1. monoclinic MgAg₂P₂S₆ (C2/c, monoclinic), electrons in the conduction band: HSE06 with spin–orbit coupling thermoelectric power at room temperature and a carrier density of 1e+18 cm⁻³ -439 uV/K, thermoelectric power at room temperature and a carrier density of 1e+19 cm⁻³ -244 uV/K, thermoelectric power at room temperature and a carrier density of 1e+20 cm⁻³ -88 uV/K, thermoelectric power at room temperature and a carrier density of 1e+21 cm⁻³ -26 uV/K
2. monoclinic Hg₂Ge₂AsP₃ (C2, monoclinic), electrons in the conduction band: HSE06 with spin–orbit coupling thermoelectric power at room temperature and a carrier density of 1e+18 cm⁻³ -122 uV/K, thermoelectric power at room temperature and a carrier density of 1e+19 cm⁻³ -38 uV/K
3. trigonal Cu₂Mg₂Ca₃As₄ (P3̄m1, trigonal), hole transport: r²SCAN with spin–orbit coupling (remark: The undoped crystal's own electrons and holes change the coefficient by 10 μV/K or more up to 10¹⁸ per cm³ at 600 K and up to 10¹⁹ at 900 K, and the second set's often at heavier doping and lower temperature too. Those values hang on the gap, and on giving electrons and holes the same relaxation time. r2SCAN usually makes a gap too narrow. HSE06 gives these bands a gap of 0.87 eV) thermoelectric power at room temperature and a carrier density of 1e+18 cm⁻³ 401 uV/K, thermoelectric power at room temperature and a carrier density of 1e+19 cm⁻³ 218 uV/K, thermoelectric power at room temperature and a carrier density of 1e+20 cm⁻³ 75 uV/K
4. InSiP3 (Pnma), holes: HSE06 with spin–orbit coupling thermoelectric power at room temperature and a carrier density of 1e+18 cm⁻³ 457 uV/K, thermoelectric power at room temperature and a carrier density of 1e+19 cm⁻³ 263 uV/K, thermoelectric power at room temperature and a carrier density of 1e+20 cm⁻³ 92 uV/K